Simulation summary

FeAlGe (Fddd)
functional: DFT (r2SCAN)
conventional cell volume: 683.5 Å³
number of formula units Z: 16

NbRhCo2 intermetallic (#123)
functional: DFT-PBEsol
volume of the conventional unit cell: 49.98 Å³
number of atoms in the cell: 4

Ce6UO15 (P3m1)
functional: DFT (r2SCAN)
unit-cell volume (22 atoms): 297.4 Å³

gallium aluminum arsenide Ga5AlAs6 (#157)
functional: DFT-PBEsol
volume of the conventional unit cell: 272.1 Å³
number of atoms in the cell: 12
volume per atom: 22.68 Å³

Sc2Y2Si2N (#139)
functional: DFT (r2SCAN)
conventional cell volume: 276.6 Å³
number of formula units Z: 2

LaB2C6 (#38)
functional: DFT (r2SCAN)
volume of the conventional unit cell (Z = 2): 216.4 Å³

cadmium zinc hafnium oxide CdZnHf2O6 (#146)
functional: DFT-PBEsol
cell volume (hexagonal axes): 364.3 Å³
number of formula units Z: 3

Ni4Au5 (I4/mmm)
functional: EAM (force field)
unit cell volume (Z = 2): 260.9 Å³

Tl2O6BrCl (#160)
functional: DFT-PBEsol
unit cell volume (hexagonal axes, 30 atoms): 522.3 Å³

yttrium titanium boride YTiB4 (#191)
functional: DFT (r2SCAN)
cell volume V: 60.96 Å³
number of atoms in the cell: 6
volume per atom: 10.16 Å³

Ti2S (P-3m1)
functional: DFT (r2SCAN)
unit-cell volume: 48.51 Å³
number of atoms in the cell: 3

cadmium mercury selenide CdHgSe2 (#8)
functional: Stillinger-Weber (force field)
volume of the unit cell: 446.6 Å³
number of formula units Z: 4

InSc4N2S (#187)
functional: PET-MAD-S 1.6 (machine-learned potential)
unit-cell volume (Z = 1): 125.2 Å³
volume per atom: 15.65 Å³

lead zinc tin telluride Pb2ZnSnTe4 (#123)
functional: DFT-PBEsol
cell volume (Z = 1): 243.7 Å³

titanium palladium antimonide Ti7Pd9Sb9 (#5)
functional: DFT (r2SCAN)
unit-cell volume (Z = 2): 977.0 Å³

NaH2N (#113)
functional: DFT (LDA)
volume of the conventional unit cell (8 atoms): 68.43 Å³

titanium cobalt nickel silicide TiCoNiSi3 (#160)
functional: DFT-PBE
unit cell volume (hexagonal axes): 249.5 Å³
number of atoms in the cell: 18

indium gallium sulfide InGa3S4 (#156)
functional: r²SCAN+rVV10
unit cell volume (8 atoms): 181.8 Å³

rock-salt TaC (Fm-3m)
functional: WC
conventional cell volume (Z = 4): 87.99 Å³

sodium bismuth indium sulfide Na2BiInS4 (#13)
functional: r²SCAN+rVV10
volume of the conventional unit cell: 354.4 Å³
number of formula units Z: 2

niobium phosphide NbP (#109)
functional: DFT (r2SCAN)
unit cell volume: 127.7 Å³
number of atoms in the cell: 8
volume per atom: 15.97 Å³

CaSiO3 (#63)
functional: B3LYP
unit cell volume (Z = 4): 190.9 Å³

TiIrGa5 intermetallic (#123)
functional: hybrid DFT (HSE06)
volume of the unit cell (Z = 1): 113.5 Å³
volume per atom: 16.21 Å³

V2Ta3CN4 (#156)
functional: DFT (r2SCAN)
volume of the unit cell (Z = 1): 100.7 Å³